{"compound": "3C-Ag(100)/orthorhombic YF₃(010)", "method": "r2SCAN+rVV10 with HSE06 band edges", "remark": "this method failed a lab check: a barrier's change between two metals on one substrate", "Φ_Bn [eV]": 3.46, "Φ_Bp [eV]": 6.86}
{"compound": "Y4Rh7Ge6", "space_group": "I4/mmm", "method": "r2SCAN", "mean atomic volume [Å^3/atom]": 17.8}